Calculated properties

intermetallic PdPt2Ni (Pmmm); MACE-MPA-0 (machine-learned potential); unit-cell volume (Z = 1): 58.09 Å³
intermetallic TiPtNi (Imm2); GGA-PBEsol; cell volume: 80.88 Å³; number of formula units Z: 2
BaMgSn2O6 (barium magnesium tin oxide) (R3); HSE06; volume of the unit cell (hexagonal axes, 30 atoms): 396.0 Å³; volume per atom: 13.20 Å³
Sb (Pm-3m); r²SCAN; volume of the unit cell (1 atom): 29.24 Å³; volume per atom: 29.24 Å³
intermetallic TaNb3Ni4Pt4 (Pmm2); GGA-PBEsol; unit cell volume: 170.3 Å³; number of formula units Z: 1
BaZnP2 (barium zinc phosphide) (P21/m); r2SCAN+rVV10; volume of the unit cell (8 atoms): 182.6 Å³
intermetallic Ti2WPt (P4/mmm); r²SCAN; volume of the conventional unit cell (4 atoms): 62.64 Å³; volume per atom: 15.66 Å³
intermetallic Ta2Ru3Pd3 (Pmmm); GGA-PBEsol; cell volume (8 atoms): 116.3 Å³
HfSbTe4 (P2/m); rev-vdW-DF2; conventional cell volume: 190.8 Å³; number of atoms in the cell: 6
intermetallic Sc2Al (P63/mmc); GGA-PBEsol; cell volume V (Z = 2): 124.2 Å³
intermetallic SrAuBi (P63/mmc); r²SCAN; unit-cell volume (6 atoms): 180.3 Å³
LaYN2 (lanthanum yttrium nitride) (P4/mmm); WC; unit cell volume (4 atoms): 65.97 Å³
La2YAlO6 (lanthanum yttrium aluminum oxide) (P3m1); SCAN; cell volume (10 atoms): 139.4 Å³
AlBN2 (P3m1); PET-OMat-S+D3(BJ) (machine-learned potential); unit-cell volume: 32.81 Å³; number of formula units Z: 1
B2 GaNi; RPBE; unit cell volume: 25.54 Å³; number of formula units Z: 1
intermetallic CaSc2Cu3 (P4/mmm); PET-OMat-S (machine-learned potential); cell volume (Z = 1): 112.6 Å³